Simulation summary

Q: What does r2SCAN give for Na5TlO4 (space group Pbca)?
A: The mean Bader charge (Na) is 0.85 e, the mean Bader charge (Tl) is 1.23 e and the mean Bader charge (O) is -1.37 e.

Task: estimate the r2SCAN+rVV10 result for KErTe2 (0001) (space group #166) (a half layer of K termination above Te).
Answer: surface energy 0.53 J/m²

Task: estimate the r2SCAN+rVV10 result for Ba4Bi2N (space group #139).
Answer: net moment 0.10 μB per atom

Task: estimate the r2SCAN result for Sc3PdGe3 (space group C2/m).
Answer: absorption of a small sphere in water (400 to 700 nm) 14 μm²/μm³ and absorption of a small sphere in water (700 to 1350 nm) 6.8 μm²/μm³

Q: What does r2SCAN + spin-orbit coupling give for Ra4PbO5 (space group #79)?
A: The valence spin splitting is 1 meV, the conduction spin splitting is 3 meV and the conduction spin splitting coefficient α is 0.08 eV Å.

Q: What does HSE06 give for a random alloy of LaTi0.875Ga0.125O3 (space group Pnma)?
A: The calculated band gap is 1.86 eV.

Task: estimate the r2SCAN+rVV10 shifted to the HSE06 gap result for C14H13Cl2NO4 (space group #2).
Answer: onset of direct absorption at 1 per μm 5.15 eV, calculated onset above band gap 0.01 eV, onset of direct absorption at 10 per μm 5.16 eV, direct absorption at 589 nm 0.00 per μm and efficiency of an ideal solar cell 0.5 μm thick by direct absorption 0.0 %

Task: estimate the r2SCAN result for RhNiCuGa (110) (space group #216) (thickness t = 10.2 Å).
Answer: work function 4.87 eV

Q: What does r2SCAN+U give for RbMnW2O8 (space group C2/m)?
A: The volume is 17.7 Å³ per atom.

Task: estimate the r2SCAN+rVV10 result for Cs2LaNpSe4 (space group #164).
Answer: electron mass (in the ab plane) 0.41 m_e and electron mass (along c) 0.65 m_e

Q: What does HSE06 give for Cl on Se's site next to a vacancy of Zn in zinc-blende ZnSe (space group F-43m) (remark: the host may rearrange around Cl_Se–v_Zn(+1); shallow levels aren't counted)?
A: The highest stable charge is 1 e.

Task: estimate the r2SCAN result for NiIrZn2 (space group #123).
Answer: resistivity at 300 K (a) 4.3 μΩ cm and resistivity at 300 K (c) 5.9 μΩ cm

Q: What does r2SCAN give for LaSc3(BO3)4 (space group #15)?
A: The electronic permittivity is 3.50, the ionic permittivity is 11.1, the refractive index is 1.87, the birefringence is 0.088, the reflectance below the gap is 0.092 and the electronic polarisability is 24.2 Å³ per formula unit.
When LaSc3(BO3)4 (phase not stated) is measured, the refractive index is 1.8272 (single crystal, at 1000 nm, along y).

Q: What does r2SCAN give for Y2AgAu2 (space group #127)?
A: The reflectance (450 nm) is 36 %, the reflectance (550 nm) is 56 %, the reflectance (633 nm) is 67 % and the reflectance (650 nm) is 67 %.

Task: estimate the r2SCAN + spin-orbit coupling result for holes in Sr2TiO3F2 (space group #129).
Answer: highest power factor over relaxation time (300 K) 7.6 ×10¹⁰ W/(m K² s), highest power factor over relaxation time (600 K) 15 ×10¹⁰ W/(m K² s) and highest power factor over relaxation time (900 K) 21 ×10¹⁰ W/(m K² s)

Task: estimate the r2SCAN+rVV10 result for PdO2 (space group #186) (300 K).
Answer: lattice thermal conductivity within one 100 nm grain (a) 100 W/(m K), lattice thermal conductivity within one 100 nm grain (b) 100 W/(m K) and lattice thermal conductivity within one 100 nm grain (c) 2.4 W/(m K)

Q: What does PET-OMAD-S (machine-learned potential) give for post-perovskite CaRuO3 (remark: without LO-TO splitting)?
A: The top optical phonon is 664 cm⁻¹.

Task: estimate the r2SCAN result for ordered Cr2Sn0.5Ge0.5C (space group #187).
Answer: density 6.85 g/cm³

Task: estimate the r2SCANh result for Al3P2As (space group #156) (+1.5% [1-100] uniaxial strain).
Answer: calculated band gap 2.12 eV

Task: estimate the rVV10 result for ordered BiSe1.5S0.5 (space group #8).
Answer: energy of formation -0.32 eV per atom

Task: estimate the r2SCAN+U and HSE06 result for K2MnNb6Cl18 (space group R-3).
Answer: highest polar longitudinal frequency 350 cm-1

Q: What does r2SCAN give for SrCaCuSi3 (space group #69)?
A: The interband ε2 (0.5 eV) is 15, the interband ε2 (0.75 eV) is 20, the interband ε2 (1 eV) is 13, the interband ε2 (1.25 eV) is 8.9, the interband ε2 (1.5 eV) is 9.1 and the interband ε2 (2 eV) is 12.

Task: estimate the r2SCAN+rVV10 shifted to the HSE06 gap result for CsHg2InBr4 (space group #1).
Answer: onset of direct absorption at 1 per μm 3.05 eV, calculated onset above band gap 0.14 eV, onset of direct absorption at 10 per μm 3.92 eV, direct absorption at 589 nm 0.00 per μm and efficiency of an ideal solar cell 0.5 μm thick by direct absorption 3.8 %

Task: estimate the r2SCAN result for SrHgBe2F8 (space group #12).
Answer: mean electron mass 1.10 electron masses